| Formula | Symmetry | Theory | Remark | Result |
|---|---|---|---|---|
| 3R-NbS2 | - | rev-vdW-DF2 | - | cell volume (hexagonal axes) 174.9 Å³; number of atoms in the cell 9; volume per atom 19.43 Å³ |
| intermetallic LaAgPb | P6_3mc | PET-OMAD-S (machine-learned potential) | - | unit-cell volume 159.1 Å³; number of atoms in the cell 6 |
| Cs4MgCdSi2 (cesium magnesium cadmium silicide) | C2/m | PBEsol | - | volume of the conventional unit cell 628.8 Å³; number of formula units Z 2 |
| Co2AgSn | Fm-3m | LAK | not the ground state; doubtful: the cell isn't fully relaxed | unit cell volume (16 atoms) 272.6 Å³ |
| NbOBr3 | P-421m | r²SCAN+rVV10 | - | cell volume V (20 atoms) 520.4 Å³ |
| BiScN2 (bismuth scandium nitride) | C2/m | revPBE | - | cell volume V 233.6 Å³; number of atoms in the cell 16 |
| SrGa2Sb2O7 | R32 | HSE06 | - | conventional cell volume (hexagonal axes, Z = 3) 615.2 Å³ |
| Ni3P (nickel phosphide) | I-4 | rVV10 | - | unit cell volume (32 atoms) 358.1 Å³; volume per atom 11.19 Å³ |
| intermetallic ScAu2In | Fm-3m | PBEsol | - | cell volume V (16 atoms) 298.9 Å³ |
| ordered Mg0.5Cd0.25Zn0.25Se0.25S0.75 | Cm | r²SCAN+D3(BJ) | - | conventional cell volume (16 atoms) 366.8 Å³; volume per atom 22.93 Å³ |
| CrB-type ZrSi | - | PBEsol | - | volume of the conventional unit cell 137.9 Å³; number of formula units Z 4 |
| RbInBr2 (rubidium indium bromide) | Pnma | r²SCAN+rVV10 | - | volume of the conventional unit cell 559.8 Å³; number of formula units Z 4 |
| Sc4O4N | R-3m | PBEsol | - | conventional cell volume (hexagonal axes, 27 atoms) 297.0 Å³ |
| Li2Mg3BiSbTe | P3m1 | r²SCAN+rVV10 | - | volume of the conventional unit cell (Z = 1) 216.8 Å³ |
| CsAuTe (cesium gold telluride) | Cmcm | r2SCAN | - | cell volume V (12 atoms) 519.1 Å³ |
| Zr2BiAsSe2 | Cm | PET-OMAD-S (machine-learned potential) | - | volume of the conventional unit cell (12 atoms) 263.5 Å³ |
| Ge3Se4 | C2/m | r2SCAN | - | unit-cell volume (Z = 2) 322.3 Å³ |
| Ba2Ga2TaNbO10 | P-1 | PBEsol | - | volume of the conventional unit cell 229.5 Å³; number of formula units Z 1 |
| SiO2 | C2 | MACE-MPA-0 (machine-learned potential) | - | cell volume 421.0 Å³; number of formula units Z 8; volume per atom 17.54 Å³ |
| CdZn3S3Se | P3m1 | LDA | - | volume of the unit cell 166.5 Å³; number of formula units Z 1 |
| AlGa7C6 (aluminum gallium carbide) | Pm | PBEsol | doubtful: it relaxed to a cell whose proportions differ from the given one's by over 8% | unit-cell volume 169.9 Å³; number of formula units Z 1 |
| intermetallic HoPdSn | Pnma | r2SCAN | - | unit-cell volume (12 atoms) 260.3 Å³ |
| intermetallic Ti7CoCu8 | Pmm2 | r2SCAN | - | unit cell volume (Z = 1) 219.8 Å³ |
| BaSc2TiO6 (barium scandium titanium oxide) | R32 | MACE-MPA-0 (machine-learned potential) | - | cell volume (hexagonal axes) 409.6 Å³; number of atoms in the cell 30 |
| SrPb2Te3 | P-3m1 | AM05 | - | unit cell volume (Z = 1) 210.4 Å³ |
| VF3Cl | Pm-3m | LDA | doubtful | unit cell volume 57.77 Å³; number of formula units Z 1 |
| Pt2Ni3Al5 | P4/mmm | r2SCAN | - | volume of the unit cell 128.1 Å³; number of formula units Z 1 |
| Ga2GeSb | Cm | r²SCAN+rVV10 | - | unit cell volume (Z = 6) 601.4 Å³ |
| Y2C electride | R-3m | PET-MAD-S 1.6 (machine-learned potential) | - | conventional cell volume (hexagonal axes, 9 atoms) 211.9 Å³ |
| intermetallic MnPd2Pt2Zn3 | Pmmm | HSE06 | - | volume of the unit cell (Z = 1) 116.0 Å³ |
| BaNbN2 (barium niobium nitride) | P4/nmm | r²SCAN+rVV10 | - | cell volume 135.5 Å³; number of formula units Z 2; volume per atom 16.94 Å³ |
| SrHfPb2O6 | P4mm | HSE06 | - | unit cell volume 146.4 Å³; number of atoms in the cell 10 |